At the r2SCAN level, hexagonal Hf4AlC2N in P63/mmc shows a distance to the convex hull of 25 meV per atom, a cohesive energy (E_coh) of 7.30 eV atom⁻¹, a D(EF) of 0.37 per eV per atom, a γ_band of 6.96 mJ/(mol K²), a density of 11.36 g/cm3 and an E_form (SOC) of -1.164 eV atom⁻¹.